1. Cu2InGaS4 (copper indium gallium sulfide) [No. 82]: PET-OMAD-S+D3(BJ) (machine-learned potential) unit cell volume 302.6 Å³, number of formula units Z 2, volume per atom 18.91 Å³